First-principles data

BaAuSn [P63/mmc, #194] (+0.75% biaxial strain in the (11-20) plane) was studied in PET-MAD-S 1.6 (machine-learned potential) (remark: without LO-TO splitting), where its ω_max(Γ) equals 142 cm^-1.

Ba2Fe3IrAs4 [C222] (double counting: fixed, bands: r2scan, kelvin: 600) was studied in r2SCAN+DMFT at 600 K with a fixed double counting, where its magnetic-ion contribution to the states at the poorer edge of the DMFT gap (0 if there is no gap or a wide band sets it) equals 0.00 %.

Within DFT-r2SCAN, BaSrCaWO6 [P-1, #2] is found to have a low-frequency dielectric constant of 24.

BaCo4Sn6 [I-42m, #121] was studied in DFT-r2SCAN, where its local magnetic moment on Co equals 0.64 Bohr magnetons.

SrCu3O4 [Cmmm] was studied in DFT-r2SCAN, where its total magnetic moment per atom equals 0.0 μB/atom.

Sr2NiRh [Amm2] was studied in DFT-r2SCAN, where its mean local plus induced spin moment per Ni atom equals 0.36 Bohr magnetons and its mean local plus induced spin moment per Rh atom equals 0.17 Bohr magnetons.

Within DFT-r2SCAN, FrZnF4 [I4/mcm, #140] is found to have a magnitude of the spin contribution to the zinc magnetic moment in the presence of SOC of 0.29 Bohr magnetons and a magnitude of the spin contribution to the fluorine magnetic moment in the presence of SOC of 0.17 Bohr magnetons.

C4H12I4N2 [P-1] (at 6 GPa) was studied in DFT-r2SCAN (remark: without LO-TO splitting), where its ω_max(Γ) equals 3245 cm^-1.